DFT (r2SCAN) run on tetragonal CoRu3MoTi3 (#99) (remark: another spin order may be lower) finished: net magnetic moment = 2.21 μB per formula unit
DFT (r2SCAN) run on orthorhombic IrOsCe (#74) finished: magnetic moment = 0.00 μB per formula unit
DFT (LDA) run on tetragonal BeMnSe2 (#115) (remark: another spin order may be lower) finished: total magnetic moment per formula unit = 5.00 μ_B
DFT (r2SCAN) run on Mn2Ni2H (Cmce) finished: net magnetic moment = 0.00 μB/formula unit
DFT (r2SCAN) run on monoclinic PtNi2Co3 (#12) finished: total magnetic moment = 7.4 μB/formula unit
DFT (r2SCAN) run on NbGdBa2O6 double perovskite (#87) finished: total magnetic moment per formula unit = 7.0 μB
r2SCAN+rVV10 run on cubic SnZnRhLi (#216) finished: magnetic moment per formula unit = 0.00 μB
DFT (r2SCAN) run on monoclinic CoCaF5 (#15) finished: total magnetic moment = 0.00 μB per formula unit